First-principles data

At the r2SCAN meta-GGA level, SrCu2Sb2 (P4/nmm) shows a cell volume V (Z = 2) of 224.2 Å³ and a volume per atom of 22.42 Å³. According to r2SCAN+rVV10, O1-NiO₂ has a unit cell volume of 28.85 Å³ and a number of atoms in the cell of 3. At the r2SCAN+U level, monoclinic Zn₂Cr₂O₇ (#8) shows a unit-cell volume (Z = 2) of 265.8 Å³ and a volume per atom of 12.08 Å³. At the TPSSh level, tetragonal CaZnSb₂ (#139) shows a conventional cell volume (16 atoms) of 405.3 Å³.